- Ge2 Ti1 Zr1 (R-3m): PET-OMAD-S (machine-learned potential) volume of the conventional unit cell (hexagonal axes) 218.3 Å³, number of atoms in the cell 12
- ulexite (NaCaB<sub>5</sub>O<sub>6</sub>(OH)<sub>6</sub>·5H<sub>2</sub>O): RPBE volume of the conventional unit cell (80 atoms) 777.6 Å³, volume per atom 9.720 Å³
- In2O3 (Pbca): PBE volume of the conventional unit cell 522.2 Å³, number of formula units Z 8
- Hf3 S8 Ti1 (R-3m): r2SCAN volume of the conventional unit cell (hexagonal axes, 36 atoms) 797.9 Å³
- VZr2NbO8 (Cmm2): r2SCAN volume of the conventional unit cell 287.3 Å³, number of formula units Z 2
- Ba2 Cr1 O4 (Pnma): r2SCAN+U volume of the conventional unit cell (Z = 4) 474.3 Å³, volume per atom 16.94 Å³
- strontium orthogermanate (Sr<sub>2</sub>GeO<sub>4</sub>) (P2<sub>1</sub>/c): r2SCANh volume of the conventional unit cell (28 atoms) 415.0 Å³
- Co2 Fe2 Mn3 (Cm): MEAM (force field) volume of the conventional unit cell 164.7 Å³, number of formula units Z 2
- ZrNb3O8 (C222): MACE-MPA-0 (machine-learned potential) volume of the conventional unit cell (Z = 2) 320.0 Å³, volume per atom 13.33 Å³
- Hf3 Mg1 P4 (Pm-3m): PBEsol volume of the conventional unit cell 141.4 Å³, number of formula units Z 1
- Ag1 Au4 Ta1 (P4/mmm): r2SCAN volume of the conventional unit cell 104.8 Å³, number of formula units Z 1
- Pd1 Pt1 Se1 Te3 (P3m1): LDA volume of the conventional unit cell (6 atoms) 136.5 Å³
- Ta2 Ti1 W2 (I4mm): EAM (force field) volume of the conventional unit cell (10 atoms) 169.5 Å³
- Li1 O12 Sb4 Tl3 (P3): r2SCAN volume of the conventional unit cell 350.4 Å³, number of atoms in the cell 20
- LaSF (P4/nmm): LDA volume of the conventional unit cell (Z = 2) 107.8 Å³
- Al1 Hf1 In1 Ti1 (P4mm): r2SCAN+SOC volume of the conventional unit cell 74.88 Å³, number of formula units Z 1
- Sr2MnHgO2Se2 (Cm): HSEsol volume of the conventional unit cell 348.3 Å³, number of atoms in the cell 16
- barium iodate (Ba(IO<sub>3</sub>)<sub>2</sub>) (Pa-3): HSEsol volume of the conventional unit cell 812.2 Å³, number of formula units Z 4
- Mo4 N6 W1 Zr1 (P3m1): r2SCAN volume of the conventional unit cell 124.4 Å³, number of atoms in the cell 12, volume per atom 10.37 Å³
- Hf1 La1 N3 Nb1 (P2<sub>1</sub>/m): PBEsol volume of the conventional unit cell (12 atoms) 155.4 Å³
- SrMoS3 (Pm-3m): r2SCAN volume of the conventional unit cell (Z = 1) 107.3 Å³
- Hf3 Se4 Ta1 Te4 (Cm): rev-vdW-DF2 volume of the conventional unit cell (24 atoms) 639.8 Å³, volume per atom 26.66 Å³
- Ca1 Si1 Zr1 (P4/nmm): r2SCAN volume of the conventional unit cell (6 atoms) 147.2 Å³
- Bi1 Mg2 O12 Sb3 (Cmm2): r2SCAN volume of the conventional unit cell (36 atoms) 416.8 Å³, volume per atom 11.58 Å³